Task: estimate the SevenNet-0 (machine-learned potential) result for TaWO5 in C2/c.
Answer: cell volume (Z = 4) 465.7 Å³ and volume per atom 16.63 Å³